crystal; symmetry; measured; method; result
MnAl2AsO8; Cmmm; -; r²SCAN+U; "distance to the convex hull 67 meV per atom; total density of states (TDOS) at EF 0.26 per eV per atom; bare electronic specific heat coefficient γ 7.3 mJ/(mol K²); volumetric mass density 4.76 g/cc"
Ba₅SrAg₂ intermetallic; Immm; -; r2SCAN meta-GGA; "distance to the convex hull 52 meV per atom; cohesive energy per atom 2.31 eV atom⁻¹; total density of states (TDOS) at EF 0.88 per eV per atom; bare electronic specific heat coefficient γ 16.64 mJ/(mol K²); volumetric mass density 3.99 g/cc"
Na₂NpI₈ (sodium neptunium iodide); C2/m; -; r²SCAN+rVV10; "distance to the convex hull 118 meV per atom; cohesive energy per atom 2.63 eV atom⁻¹; total density of states (TDOS) at EF 0.50 per eV per atom; bare electronic specific heat coefficient γ 13.0 mJ/(mol K²); volumetric mass density 4.54 g/cc; ΔEf with SOC -0.935 eV atom⁻¹"
V₂Ta₄Ge₃C₃; C2/c; -; r2SCAN meta-GGA; "distance to the convex hull 14 meV per atom; cohesive energy per atom 6.83 eV atom⁻¹; total density of states (TDOS) at EF 0.37 per eV per atom; bare electronic specific heat coefficient γ 10.4 mJ/(mol K²); volumetric mass density 11.18 g/cc; ΔEf with SOC -0.528 eV atom⁻¹"
Sn₂CuPdMg₂Li₂; P4̄m2; -; r2SCAN meta-GGA; "distance to the convex hull 6 meV per atom; cohesive energy per atom 3.07 eV atom⁻¹; total density of states (TDOS) at EF 0.20 per eV per atom; bare electronic specific heat coefficient γ 3.68 mJ/(mol K²); volumetric mass density 5.88 g/cc; ΔEf with SOC -0.431 eV atom⁻¹"
Rh₂ZnB₂ (rhodium zinc boride); I4/mmm; -; r2SCAN meta-GGA; "distance to the convex hull 36 meV per atom; cohesive energy per atom 5.31 eV atom⁻¹; total density of states (TDOS) at EF 0.23 per eV per atom; bare electronic specific heat coefficient γ 2.75 mJ/(mol K²); volumetric mass density 8.95 g/cc"
VCrNi₆ intermetallic; Amm2; -; r2SCAN meta-GGA; "distance to the convex hull 74 meV per atom; cohesive energy per atom 4.55 eV atom⁻¹; total density of states (TDOS) at EF 0.86 per eV per atom; bare electronic specific heat coefficient γ 16.16 mJ/(mol K²); volumetric mass density 8.55 g/cc"
MoB-type WB; -; cohesive energy 7.73 eV per atom (tetragonal, atomization energy from thermochemical data at 298 K), Sommerfeld coefficient 2.12 mJ/(mol K²), density 15.74 g/cm³ (δ, tetragonal, theoretical density), formation enthalpy -17 kcal/mol (298 K); r2SCAN meta-GGA; "distance to the convex hull 0.0 meV per atom; cohesive energy per atom 7.46 eV atom⁻¹; total density of states (TDOS) at EF 0.28 per eV per atom; bare electronic specific heat coefficient γ 1.32 mJ/(mol K²); volumetric mass density 15.63 g/cc; ΔEf with SOC -0.356 eV atom⁻¹"
Ta6W5Ru; Immm; -; r2SCAN meta-GGA; "distance to the convex hull 2 meV per atom; cohesive energy per atom 8.01 eV atom⁻¹; total density of states (TDOS) at EF 0.48 per eV per atom; bare electronic specific heat coefficient γ 13.6 mJ/(mol K²); volumetric mass density 17.55 g/cc; ΔEf with SOC -0.192 eV atom⁻¹"
W₂N₃ (tungsten nitride); P3₁; -; r2SCAN meta-GGA; "distance to the convex hull 0.0 meV per atom; cohesive energy per atom 6.62 eV atom⁻¹; total density of states (TDOS) at EF 0.03 per eV per atom; bare electronic specific heat coefficient γ 0.35 mJ/(mol K²); volumetric mass density 12.51 g/cc; ΔEf with SOC -0.535 eV atom⁻¹"
Ca₂Pt₃Cu intermetallic; R3̄m; -; r2SCAN meta-GGA; "distance to the convex hull 0.0 meV per atom; cohesive energy per atom 5.07 eV atom⁻¹; total density of states (TDOS) at EF 0.50 per eV per atom; bare electronic specific heat coefficient γ 7.02 mJ/(mol K²); volumetric mass density 11.19 g/cc; ΔEf with SOC -0.865 eV atom⁻¹"
Hf₅Si₃ (hafnium silicide); P6₃/mcm; density 10.83 g/cm³ (Mn5Si3 type), formation enthalpy -133.5 kcal/mol, or -0.7236 eV/atom (298 K); r2SCAN meta-GGA; "distance to the convex hull 38 meV per atom; cohesive energy per atom 6.51 eV atom⁻¹; total density of states (TDOS) at EF 0.36 per eV per atom; bare electronic specific heat coefficient γ 6.80 mJ/(mol K²); volumetric mass density 11.05 g/cc; ΔEf with SOC -0.788 eV atom⁻¹"